Computed values

* O₆PdSc₃ (R-3): r²SCAN shifted to the HSE06 gap refractive index in the long-wavelength limit 2.22, electronic part of the relative permittivity (εel) 4.93, refractive index at 589 nm 2.36, birefringence in the long-wavelength limit 0.055, birefringence (λ = 589 nm) 0.036, direct absorption onset at α = 1 μm⁻¹ 2.50 eV